Formula; Space group; Case; Method; Result
Cu2Al2TeS3; C2; -; r2SCAN + spin-orbit coupling; intrinsic carrier density at 900 K 3.6e+15 cm^-3
GaIn3TeSe3; Pmn2_1; neutral selenium-on-gallium antisite, 32-atom supercell; GW (G0W0 from r2SCAN); "theoretical largest spacing between adjacent energy levels near the Fermi level 0.861 eV; theoretical energy gap between occupied and unoccupied states 0.861 eV"